{"compound": "L21 VRu2Ge", "method": "GGA-PBE", "heat of formation [eV per atom]": -0.34}